Simulation summary

According to DFT-PBE, La2RuI2 (P-3m1) has a unit cell volume (Z = 1) of 190.4 Å³ and a volume per atom of 38.08 Å³. At the MACE-MPA-0 (machine-learned potential) level, Ni₂PdSn₄ (#1) shows a unit cell volume of 270.3 Å³ and a number of formula units Z of 2. At the DFT-r2SCAN level, Sn₇Ge₁₆MoO₄₈ (#1) shows a unit cell volume (Z = 1) of 955.4 Å³. According to DFT-HSE06, TiReF₈ (#65) has a unit cell volume of 264.8 Å³ and a number of atoms in the cell of 20. At the GAM level, TiAl3-type VPd₃ (remark: doubtful) shows a unit cell volume (Z = 2) of 124.3 Å³. According to r²SCAN+rVV10, Bi₂MoO₅Cl₂ (#12) has a unit cell volume of 674.0 Å³, a number of atoms in the cell of 40 and a volume per atom of 16.85 Å³. At the HSEsol level, HgSc₂HfS₆ (#12) shows a unit cell volume (Z = 2) of 489.8 Å³ and a volume per atom of 24.49 Å³. According to DFT-r2SCAN, α-NaFeO2-type SrHfN₂ (#166) has a unit cell volume (hexagonal axes) of 171.0 Å³ and a number of atoms in the cell of 12. According to DFT-PBEsol, Mg₃As₂ (#12) has a unit cell volume of 648.9 Å³, a number of atoms in the cell of 30 and a volume per atom of 21.63 Å³. According to DFT-r2SCAN, CsSc₂Se₃ (#164) has a unit cell volume (6 atoms) of 156.1 Å³. At the DFT-r2SCAN level, Zr₅OsC₃ (#123) shows a unit cell volume (Z = 1) of 138.7 Å³ and a volume per atom of 15.41 Å³. According to r²SCAN+rVV10, CrSe2 (P-3m1) has a unit cell volume of 60.78 Å³ and a number of atoms in the cell of 3. According to DFT-PBE, WC-type NbN has a unit cell volume of 21.89 Å³ and a number of formula units Z of 1. At the B3LYP level, chalcopyrite AgInSe₂ shows a unit cell volume (Z = 4) of 477.3 Å³. According to GFN1-xTB (tight binding), Si₂CGe (#115) has a unit cell volume (8 atoms) of 130.1 Å³. At the MACE-MPA-0 (machine-learned potential) level, CaP6 (Pm-3m) shows a unit cell volume of 173.8 Å³ and a number of formula units Z of 1. According to DFT-r2SCAN, ScVP (Pnma) has a unit cell volume of 182.3 Å³ and a number of atoms in the cell of 12. According to r²SCAN+D3(BJ), VTi₃Si₄ (#47) has a unit cell volume of 109.4 Å³ and a number of formula units Z of 1. According to MACE-MPA-0 (machine-learned potential), Ti2Ge (I4/mcm) has a unit cell volume of 192.3 Å³ and a number of formula units Z of 4. At the DFT-r2SCAN level, Re2Ga (P63/mmc) shows a unit cell volume of 87.84 Å³ and a number of atoms in the cell of 6. According to DFT-PBE, PbFCl-type SrFCl has a unit cell volume of 122.5 Å³ and a number of atoms in the cell of 6. At the DFT-PBEsol level, GeSb (#225) shows a unit cell volume (Z = 4) of 188.0 Å³. According to DFT-r2SCAN, LiMnSe₂ (#164) has a unit cell volume of 75.84 Å³ and a number of formula units Z of 1. According to DFT-PBEsol, YBi₂ (#64) has a unit cell volume of 710.9 Å³, a number of formula units Z of 8 and a volume per atom of 29.62 Å³. At the DFT-r2SCAN level, InAl3P2SbAs (Cm) shows a unit cell volume of 389.6 Å³, a number of formula units Z of 2 and a volume per atom of 24.35 Å³. At the optPBE-vdW level, Ti₆PtAl (#200) shows a unit cell volume of 131.2 Å³ and a number of atoms in the cell of 8. According to DFT-HSE06, SrPdMnGe₂ (#22) (remark: doubtful) has a unit cell volume (Z = 4) of 406.3 Å³. According to DFT (LDA), theta-Al₂O₃ (#12) has a unit cell volume (Z = 4) of 185.3 Å³ and a volume per atom of 9.265 Å³. At the r²SCAN+rVV10 level, Na₃Sr₂GaAs₂Te₂ (#72) shows a unit cell volume (Z = 4) of 1153 Å³. At the AM05 level, Ti2RuFeO6 (R3) shows a unit cell volume (hexagonal axes) of 304.8 Å³ and a number of atoms in the cell of 30. At the r²SCAN+rVV10 level, BrF2 (C2) shows a unit cell volume of 230.5 Å³ and a number of atoms in the cell of 12. At the DFT-PBEsol level, Zn2Si2PSb2As (C2) shows a unit cell volume (16 atoms) of 374.5 Å³.